Calculations on CuAsF5 (C2/c) with LDA (remark: not the ground state) yield a net moment per formula unit of 0.00 μB.
With PBEsol+SOC, we obtain for NpS (Fm-3m, no. 225) (remark: another spin order may be lower) a magnetic moment per formula unit of 3.00 μB.
Calculations on cubic perovskite LaGaO<sub>3</sub> with r2SCAN yield a total magnetic moment of 0.00 μB per formula unit.
With r2SCAN+U, we obtain for Ti<sub>3</sub>NbV<sub>2</sub>(PO<sub>4</sub>)<sub>6</sub> (R3, no. 146) a net moment of 0.00 μB/formula unit.
With r2SCAN+D3(BJ), we obtain for Rb₂NaRuF₆ (Fm3̄m) (remark: other calculations of this phase find no net moment) a total spin moment per formula unit of 1.0 μB.
With r2SCAN, we obtain for Gd<sub>3</sub>AuO<sub>6</sub> (P-1, no. 2) a magnetic moment of 0.00 μB/formula unit.
With r2SCAN, we obtain for FeNiSi<sub>2</sub>O<sub>6</sub> (C2/c, no. 15) (remark: other calculations of this phase find no net moment) a magnetic moment per formula unit of 6.0 μB.
Calculations on SrCd<sub>2</sub>Sb<sub>2</sub> (P-3m1, no. 164) with PBE yield a magnetic moment per formula unit of 0.00 μB.
Calculations on GaAlP2 (Pmc21) with r2SCANh yield a total spin moment of 0.00 μB per formula unit.
Calculations on Ti<sub>3</sub>Pt<sub>2</sub>CuO (Fd-3m, no. 227) with PBEsol yield a total spin moment per formula unit of 0.00 μB.
Calculations on EuTiO3 (Pm-3m) with HSE06+D3 (remark: in its own antiferromagnetic order) yield a total magnetic moment of 0.00 μB/formula unit.
With HSE06, we obtain for HfTi2VO8 (P2) (remark: another spin order may be lower) a net moment of 1.00 μB/formula unit.